Computed values

According to DFT-r2SCAN, AuGaHfO₃ (space group R3̄m) has an enthalpy of formation of -2.25 eV per atom. According to DFT-r2SCAN, LiSmS₂ (space group R3̄m) has an enthalpy of formation of -2.08 eV per atom. According to DFT-r2SCAN, ordered V₃W₁.₅Mo₀.₅ (space group P2₁/m) has an enthalpy of formation of -0.08 eV per atom. According to r²SCANh, FeB-type manganese monoboride (space group Pnma) has an enthalpy of formation of -0.24 eV per atom. Experiment gives it a formation enthalpy of -75.3 kJ/mol, or -0.39 eV/atom (orthorhombic, 298.15 K). According to DFT-r2SCAN, Hf₂ZrZn (space group P4mm) has an enthalpy of formation of -0.13 eV per atom. According to DFT-r2SCAN, BaSrNi2Ru2Ge4 (space group C222) has an enthalpy of formation of -0.52 eV per atom. According to DFT-HSE06, Pb₂Te₂Se (space group Cmcm) (remark: doubtful: it includes the strain energy of another functional's geometry) has an enthalpy of formation of -0.26 eV per atom. At the r²SCAN+rVV10 level, Ba₄As₂O (space group Cmce) shows an enthalpy of formation of -1.81 eV per atom. According to DFT-r2SCAN, MnTi₂O₄ spinel has an enthalpy of formation of -2.83 eV per atom. At the PET-OMat-S (machine-learned potential) level, Hf2PdSi2 (space group C2/m) shows an enthalpy of formation of -0.86 eV per atom. According to r²SCAN+rVV10, C₃₂H₃₆N₂ (space group P1̄) has an enthalpy of formation of -0.04 eV per atom. At the r²SCAN+rVV10 level, Cs₄PbSn₃Cl₁₂ (space group Im3̄m) shows an enthalpy of formation of -1.72 eV per atom.